According to r²SCAN, L12 NbRu$_3$ has a unit cell volume (4 atoms) of 58.02 Å³.
According to EAM (force field), cubic Pd$_3$Al [Pm$\bar{3}$m, cubic] has a unit cell volume of 60.63 Å³ and a number of atoms in the cell of 4.
At the GGA-PBEsol level, Sn [Imma] shows a volume of the unit cell (4 atoms) of 107.4 Å³ and a volume per atom of 26.85 Å³.
At the GGA-PBEsol level, orthorhombic W$_2$Co$_2$BP [Pmn2$_1$, orthorhombic] shows a cell volume of 131.6 Å³, a number of atoms in the cell of 12 and a volume per atom of 10.97 Å³.
At the r²SCAN level, Pd6ZnSi2 [P-62m] shows a unit-cell volume of 129.9 Å³, a number of atoms in the cell of 9 and a volume per atom of 14.43 Å³.
At the r²SCAN level, tetragonal Mg$_2$ZrO$_4$ [P4$_1$22, tetragonal] shows a conventional cell volume of 330.4 Å³ and a number of atoms in the cell of 28.
According to PET-OMat-S (machine-learned potential), monoclinic Cu$_4$MnTe$_3$Se [Cm, monoclinic] has a cell volume V (18 atoms) of 407.8 Å³.
At the vdW-DF3-opt2 level, tetragonal Ba$_2$ZrS$_4$ [I4/mmm, tetragonal] shows a cell volume (Z = 2) of 383.9 Å³ and a volume per atom of 27.42 Å³.
According to rev-vdW-DF2, monoclinic CaI$_2$·2H$_2$O [C2/m, monoclinic] has a cell volume V of 358.7 Å³ and a number of formula units Z of 2.
At the HSEsol level, orthorhombic Cs$_2$ZnBrCl$_3$ [Pnma, orthorhombic] shows a unit cell volume (28 atoms) of 948.1 Å³ and a volume per atom of 33.86 Å³.
According to GGA-PBE, TaTiCSi [R3m] has a conventional cell volume (hexagonal axes, 12 atoms) of 163.4 Å³.
According to PET-OMAD-S (machine-learned potential), MgHg4SeTe4 [R3m] has a unit cell volume (hexagonal axes, 30 atoms) of 993.0 Å³ and a volume per atom of 33.10 Å³.